We ran r2SCAN meta-GGA on Cu3Ge (P63/mmc) (remark: doubtful) and found that its density of states within about 0.4 eV of the Fermi energy is 0.259 states/eV per atom.
When neutral interstitial oxygen (O(i)) in RbO8 (P4/mmm) (36-atom supercell) is calculated with HSE06+D3(BJ), the density of states within about 0.4 eV of the Fermi energy is 0.392 states/eV per atom.
We ran HSE06 hybrid DFT on a neutral magnesium antisite on the rhodium site (Mg(Rh)) in Al3RhMg2 (P63/mmc) (36-atom supercell) and found that its density of states within about 0.4 eV of the Fermi energy is 0.297 states/eV per atom.
We ran r2SCAN meta-GGA on Ga4Mn8TiTa3 (Pm-3m) (keeping the Ta3TiMn8Al4 lattice) (remark: doubtful: a control may not isolate what it is meant to, or may not be quite as described) and found that its density of states within about 0.4 eV of the Fermi energy is 0.631 states/eV per atom, its electron spin polarization in an energy window around E_F is 6.43 % and its largest on-site spin moment is 2.795 μ_B.
We ran DFT (PBEsol) on Au7Fe (I4/mmm) and found that its density of states within about 0.4 eV of the Fermi energy is 0.715 states/eV per atom and its largest on-site spin moment is 3.145 μ_B.
When a neutral vacant nitrogen site (Va(N)) in Nb3TiCN3 (Pm-3m) (32-atom supercell) is calculated with HISS, the density of states within about 0.4 eV of the Fermi energy is 0.333 states/eV per atom.
When Ir substituting for Rh in RhCo2Ni3Al6 (P4mm) (1 in 4) is calculated with BEEF-vdW, the density of states within about 0.4 eV of the Fermi energy is 0.441 states/eV per atom, the electron spin polarization in an energy window around E_F is 6.25 % and the largest on-site spin moment is 0.276 μ_B.
When C14 Os2Sm is calculated with DFT (PBEsol), the density of states within about 0.4 eV of the Fermi energy is 2.957 states/eV per atom, the electron spin polarization in an energy window around E_F is 66.16 % and the largest on-site spin moment is 5.389 μ_B.
When Pt2YGe2 (I4/mmm) is calculated with r²SCAN-L, the density of states within about 0.4 eV of the Fermi energy is 0.536 states/eV per atom.
When PbMnSc (Pnma) is calculated with DFT (PBEsol), the density of states within about 0.4 eV of the Fermi energy is 0.928 states/eV per atom and the largest on-site spin moment is 3.320 μ_B.
We ran r2SCAN meta-GGA on Cu2ZnSnS4 (Ama2) and found that its density of states within about 0.4 eV of the Fermi energy is 0.279 states/eV per atom and its relative energy vs. I-42m ordering is 89.63 meV atom⁻¹.
We ran vdW-DF2 on NiCu3Ru2W2 (Cm) and found that its density of states within about 0.4 eV of the Fermi energy is 0.750 states/eV per atom.
We ran optPBE-vdW on a manganese atom occupying a cobalt lattice site (Mn(Co)) (site 2 of 9) in Co9IrRu4 (P3m1) (2.78% Mn doping) (remark: doubtful) and found that its density of states within about 0.4 eV of the Fermi energy is 1.167 states/eV per atom, its electron spin polarization in an energy window around E_F is -14.74 %, its total spin magnetic moment of the cell is 42.7 μ_B and its largest on-site spin moment is 2.328 μ_B.
We ran rev-vdW-DF2 on Sn2GaNb5 (C2/c) and found that its density of states within about 0.4 eV of the Fermi energy is 0.637 states/eV per atom.
When ZnLi3Ir8Ge4 (I4/mmm) is calculated with DFT (PBEsol), the density of states within about 0.4 eV of the Fermi energy is 0.238 states/eV per atom.
We ran rMS-RPBEl on a thallium atom occupying an indium lattice site (Tl(In)) in CrInO2 (R-3m) (1 of 7 replaced) and found that its density of states within about 0.4 eV of the Fermi energy is 0.246 states/eV per atom, its electron spin polarization in an energy window around E_F is 63.82 %, its total spin magnetic moment of the cell is 20.14 μ_B and its largest on-site spin moment is 2.849 μ_B.
We ran r2SCAN meta-GGA on Mo6WTa (P4/mmm) and found that its density of states within about 0.4 eV of the Fermi energy is 0.468 states/eV per atom.
When a silver atom occupying a platinum lattice site (Ag(Pt)) in PdPt6CaSr2B2 (C2/m) (1 of 18 replaced) is calculated with SOGGA, the density of states within about 0.4 eV of the Fermi energy is 0.258 states/eV per atom.
When a molybdenum atom occupying an iridium lattice site (Mo(Ir)) in L10 IrV (1 of 16 replaced) is calculated with SG4, the density of states within about 0.4 eV of the Fermi energy is 1.008 states/eV per atom.
We ran HSE06+D3(BJ) on Sn3Ta2S10 (P-3m1) and found that its density of states within about 0.4 eV of the Fermi energy is 0.189 states/eV per atom.
We ran r2SCAN meta-GGA on GaTiO3 (R3c) and found that its density of states within about 0.4 eV of the Fermi energy is 0.551 states/eV per atom, its electron spin polarization in an energy window around E_F is 99.56 %, its largest on-site spin moment is 0.894 μ_B and its Ga2O3–Ti2O3 mixing energy (R-3c endmembers as reference) is 111.5 meV atom⁻¹.
We ran r²SCAN-L on a neutral Ru vacancy (14-fold site) in Ru2RhNi2Al5 (P4mm) (40-atom cell) and found that its density of states within about 0.4 eV of the Fermi energy is 0.415 states/eV per atom.
We ran r²SCAN+D3(BJ) on an indium atom occupying a magnesium lattice site (In(Mg)) in AgMgCa4 (P4/mmm) (25% In doping) and found that its density of states within about 0.4 eV of the Fermi energy is 0.780 states/eV per atom.
We ran DFT (PBEsol) on an indium atom occupying a silicon lattice site (In(Si)) (site 4 of 7) in GeSi7C7Sn (P3m1) (1 of 21 replaced) and found that its density of states within about 0.4 eV of the Fermi energy is 0.094 states/eV per atom.